First-principles data

r²SCAN run on LiBC7 (Pnma), (001) surface finished: surface ionization potential (IP) = 2.42 eV
HSE06 run on rhombohedral Bi2NiTiO6(11-20) slab (R3), terminated by half a plane of O over O, from the bulk band edges finished: surface ionization potential (IP) = 6.38 eV
HSE06 run on triclinic CaVO3(110) slab (P-1), terminated by O over O and Ca, from the bulk band edges finished: surface ionization potential (IP) = 5.09 eV
r²SCAN run on CaB2O4(II), (010)-oriented surface, terminated by O over Ca, from the bulk band edges finished: surface ionization potential (IP) = 6.77 eV
r²SCAN run on tetragonal Cu2InGaSe4(102) slab (I-4), terminated by Se over Cu2InGaSe2, from the bulk band edges finished: surface ionization potential (IP) = 5.07 eV
r²SCAN run on tetragonal K2CuCl4·2H2O(110) slab (P4_2/mnm), terminated by half a plane of K over Cl, from the bulk band edges finished: surface ionization potential (IP) = 5.75 eV
r2SCAN+rVV10 run on NOF3 (Pa-3), (210) surface finished: surface ionization potential (IP) = 10.04 eV
GGA-PBEsol run on CaOBr, Cl_Br in a sheet, 1 in 8 finished: ionization potential (IP) = 7.35 eV
r2SCAN+U run on monoclinic K4Fe2O5(100) slab (P2_1/c), terminated by K over O, from the bulk band edges finished: surface ionization potential (IP) = 3.53 eV
HSE06 run on cubic ordered Mg0.75Zn0.25O(100) slab (Pm-3m), terminated by MgZnO2 over Mg2O2, from the bulk band edges finished: surface ionization potential (IP) = 5.44 eV
GGA-PBEsol run on trigonal Na2SrO2(11-20) slab (P-3m1), 5.6 Å film finished: surface ionization potential (IP) = 3.48 eV
HSE06 run on triclinic La5Gd3O12(001) slab (P1), terminated by LaO2 over O and 2 La, from the bulk band edges finished: surface ionization potential (IP) = 4.87 eV
r2SCAN+rVV10 run on SrCa2O3 (P-3m1), (10-12) surface finished: surface ionization potential (IP) = 4.04 eV
HSE06 run on anorpiment (As2S3), (001)-oriented surface, terminated by S over As, S, As, S and S, from the bulk band edges finished: surface ionization potential (IP) = 6.03 eV
r²SCAN run on CaTaO2N (Pmc21), (100) surface, ending in O over Ta, from the bulk band edges finished: surface ionization potential (IP) = 5.59 eV
r2SCAN+U run on trigonal HgMnTeO6(0001) slab (P312) finished: surface ionization potential (IP) = 7.05 eV
r2SCAN+rVV10 run on triclinic Pb2HgCrO6(001) slab (P-1), terminated by O over PbO, from the bulk band edges finished: surface ionization potential (IP) = 6.57 eV
HSE06 run on orthorhombic Ga2SnO4(120) slab (Ama2), terminated by half a plane of O over O and Ga, from the bulk band edges finished: surface ionization potential (IP) = 7.19 eV
r²SCAN run on orthorhombic RhPO4(110) slab (Imma) finished: surface ionization potential (IP) = 5.94 eV
r²SCAN run on PbFCl-type NdSeF(101) slab, terminated by Se over F, from the bulk band edges (remark: 4f levels left out) finished: surface ionization potential (IP) = 5.89 eV
r²SCAN run on monoclinic Al2Si2O7(001) slab (C2/c), terminated by Al over 2 O, from the bulk band edges finished: surface ionization potential (IP) = 6.97 eV
HSE06 run on Gd11Y5O24 (C2), (110) surface, ending in YO3 over 2 Gd, from the bulk band edges finished: surface ionization potential (IP) = 5.56 eV
r²SCAN run on trigonal NaFeO6I(11-20) slab (P312), 5.0 Å film finished: surface ionization potential (IP) = 6.85 eV
r²SCAN run on rhombohedral ZnPtF6(0001) slab (R-3), terminated by half a plane of Zn over 3 F, from the bulk band edges finished: surface ionization potential (IP) = 9.64 eV